Simulation summary

At the DFT-r2SCAN level, Ca2CuF8(20-1) surface in No. 12 (F-terminated, with F and Ca beneath) (remark: The electron affinity lies outside the usual range, so it may be wrong) shows a μ_loc (topmost Cu atoms) of 0.60 Bohr magnetons.
According to r2SCAN with HSE06 band edges, the La_Zr defect in t-ZrO2 (in the growth that favours it most) has an energy of formation for net charge 0 with the electron chemical potential at the VBM of 2.74 eV and an energy of formation for net charge -1 with the electron chemical potential at the VBM of 3.67 eV.
At the DFT-r2SCAN level, Ni3Ag in Pmm2 shows an average volume per atom of 12.3 A^3/atom.
At the r2SCAN+rVV10 level, Zr3N4 in Pnma shows a maximum M_2 (longitudinal acoustic mode) of 3.29 10⁻¹⁵ s³/kg, a largest Brillouin scattering figure of merit n⁷p²/ρv of 648 10⁻⁹ m² s/kg, a pressure dependence of the mean index of refraction d⟨n⟩/dP of 0.72 10⁻³ per GPa and a maximum stress-optic coefficient of 10.18 per TPa.
According to r2SCAN shifted to the HSE06 gap, Ca2TmTaO6 in P21/c (remark: 4f levels left out) has a photon energy hν at the 1 per micron onset of direct absorption of 5.87 eV, a theoretical blueshift of the absorption onset from the bandgap of 0.11 eV, a photon energy hν at the 10 per micron onset of direct absorption of 6.04 eV, a coefficient of direct absorption for 589 nm light of 0.00 per μm and a photovoltaic efficiency limit of a 0.5 μm film from direct optical transitions of 0.0 %.
At the DFT-PBEsol level, Ta2As2P in No. 8 shows a ΔE_f of -0.47 eV per atom.
At the DFT-r2SCAN level, La8IrAg2 in No. 12 shows a real part ε_1 of the complex permittivity for 633 nm light of -11 and an ε″(633 nm) of 22.
At the HSE06 with spin–orbit coupling level, the interface of Ge with SiSn (Sn fraction 0.09375), (001) orientation, at the in-plane lattice constant of Ge shows a conduction band step from Ge to Si0.90625Sn0.09375 of -0.581 eV and a theoretical E_g(Ge) of 0.716 eV.
At the r2SCAN+U level, BiMgNi2O6 in No. 146 shows a C15 of 1.8 GPa.
At the DFT-r2SCAN level, BiZnO2F in No. 99 shows an electron effective mass m* of 0.40 m_0.
According to rVV10, TiSnPtSe6 in No. 8 has an average volume per atom of 23.9 A^3/atom.
According to r2SCAN with HSE06 band edges, the N_O defect in CaPt3O6 in No. 65 (site 8p at 0.21 0.37 0) (remark: further charges may be stable) has an acceptor ionization energy (-1/0) of 0.60 eV and a trap depth E_c − E_t (-1/0) of 0.51 eV.
At the PBEsol+DMFT at 510 K with U = 5.8 eV, J = 0.64 eV and a fixed double counting level, TaMn2B4 in No. 71 (u: 5.8, j: 0.64, double counting: fixed, bands: pbesol, kelvin: 510) shows a share of the density of states projected onto magnetic ions at the poorer gap edge in dynamical mean-field theory (0 if there is no gap or a wide band sets it) of 0.00 %.
According to r2SCAN+U+rVV10, SrMnInBr5 in C2/c has a Mn 3d electron count per atom (filled states) of 5.2, an occupied Mn 3d band center relative to the valence band maximum of -3.38 eV, an In 5s electron count per atom (filled states) of 2.0, an occupied In 5s band center relative to the valence band maximum of -1.98 eV, an In 5p electron count per atom (filled states) of 0.8 and a Br 4p electron count per atom (filled states) of 5.6.
At the r2SCAN shifted to the HSE06 gap level, Na2NpTiS4 in P2/m shows a long-wavelength refractive index of 3.28, an optical permittivity ε_opt of 10.7, a real part of the complex refractive index at 589 nm of 2.22, a birefringence in the long-wavelength limit of 1.743, a birefringence at a wavelength of 589 nm of 1.368 and a photon energy hν at the 1 per micron onset of direct absorption of 1.03 eV.
At the DFT-PBEsol level, the Y_Sc defect in BaScTe3 in No. 2 (1 in 6) shows a theoretical maximum gap around the Fermi energy of 1.002 eV and a theoretical HOMO-LUMO gap of 1.002 eV.
According to r2SCAN+rVV10, MnAuTe4 in No. 12 has a magnitude of the Mn spin magnetic moment with spin-orbit coupling of 3.90 Bohr magnetons and a total spin magnetic moment with spin-orbit coupling of 3.64 μB per formula unit.
According to DFT-PBEsol, a slab cut parallel to the (010) plane of Y2PtGa2 (about 8 Å thick (on the ordered crystal's own axes), with Al for the outermost Ga) has a mean density of states in a window of roughly ±0.2 eV centred on E_F of 0.848 states/eV per atom.
At the r2SCAN with HSE06 band edges level, the V_Sn defect in Cu2CdSnSe2S2 in No. 42 shows a zero-phonon line (ZPL) for electron capture at q = +2 of 0.57 eV, a Franck-Condon shift d_FC for capture of an electron by a center of charge +2 of 0.28 eV, a ⟨ħω⟩ (e⁻ capture, initial q = +2) of 21 meV, a lower bound to the Huang-Rhys S factor for electron capture at a centre in charge state +2 of 13.6, a configuration-coordinate crossing-point barrier for electron capture by the +2 charge state of 0.08 eV and a photoluminescence peak energy for radiative recombination of a conduction-band electron with the defect in charge state +2 of 0.29 eV.
According to an optimally tuned hybrid (PBE-based), TlPbF3 in No. 62 has a tuned percentage of short-range HF exchange of 34.9 % and a mean-square spread of the Wannier orbital chosen for optimal tuning of 2.01 Å².
According to r2SCAN+rVV10, Pb2PtCl6 in No. 14 has an E above hull of 18 meV per atom, a cohesive energy of 3.41 eV per atom, a ρ_calc of 6.01 g cm⁻³ and an E_form (SOC) of -1.087 eV per atom.
According to r2SCAN+rVV10, Tl4Sc3NpTe8 in R-3m has a Np 5f electron count per atom (filled states) of 4.2, an occupied Np 5f band center relative to the valence band maximum of -1.08 eV, a Te 5s electron count per atom (filled states) of 1.7, an occupied Te 5s band center relative to the valence band maximum of -11.38 eV, a Te 5p electron count per atom (filled states) of 4.5 and an occupied Te 5p band center relative to the valence band maximum of -2.88 eV.
At the DFT-r2SCAN level, BaWN3 in C2/m shows a bulk modulus divided by modulus of rigidity of 2.68, a longitudinal elastic wave velocity (v_l) of 4.88 km/s, a transverse sound velocity of 2.44 km/s, a mean acoustic wave velocity of 2.73 km/s, a Debye temperature of 317 K and a minimum lattice thermal conductivity κ_min of 0.82 W/mK.
At the DFT-r2SCAN level, CaNpO2Br in P21/m shows an E(VB) − E(VB−1) in the spin channel of the valence-band maximum of 0.07 eV.
According to a learned potential, on slabs that it relaxed and DFT didn't, CsCu2NbSe2S2 in No. 81 has an area-weighted surface energy of the Wulff shape (MLIP-relaxed slabs, no DFT relaxation) of 0.25 J m-2, a relative area of the predominant {hkl} family on the equilibrium crystal shape (ECS), from MLIP-optimized slabs without DFT reoptimization of 75 %, a Wulff shape flatness (MLIP-relaxed slabs, no DFT relaxation) of 1, a Wulff shape elongation (MLIP-relaxed slabs, no DFT relaxation) of 2.14 and a Wulff shape sphericity (MLIP-relaxed slabs, no DFT relaxation) of 0.79.
At the DFT-r2SCAN level, VIr4Ga3 in No. 139 shows a density of electronic states at ε_F of 0.21 per eV per atom.
According to r2SCAN+U, CuRuO3F in No. 2 has an E above hull of 81 meV per atom and a ρ_calc of 5.48 g cm⁻³.
According to DFT-r2SCAN, Cu3HfS4 in No. 38 has a real part ε_1 of the complex permittivity for 633 nm light of 9.5 and an ε″(633 nm) of 2.6.
At the DFT-r2SCAN level, kesterite Cu2ZnSnSe4 in No. 82 shows an average second-order on-site IFC of Cu atoms of 61 N/m, an average second-order on-site IFC of Zn atoms of 92 N/m, an average second-order on-site IFC of Sn atoms of 171 N/m and an average second-order on-site IFC of Se atoms of 130 N/m.
At the r2SCAN+rVV10 and r2SCAN level, YAuSe2 in No. 31 shows a conduction-band Fröhlich electron–phonon coupling constant of 1.13, an electron polaron stabilization energy of 22 meV, an electron polaron effective mass of 0.50 m_0, a hole–LO-phonon Fröhlich coupling α_h of 1.45, a hole polaron stabilization energy of 28 meV and an effective mass of the hole polaron of 0.78 m_0.
At the DFT-r2SCAN level, ordered Ta0.25Nb0.75NO in No. 8 shows a ρ_calc of 5.939 g cm⁻³, an avg. NN distance r_NN of 1.936 Å, a lattice parameter a of 13.06 Å, a unit cell dimension b of 3.854 Å, a c lattice constant of 6.763 Å and a lattice parameter β (conventional cell) of 107.8 deg.
At the DFT-r2SCAN level, BiIrO4(100) surface in No. 14 shows a workfunction of 4.92 eV.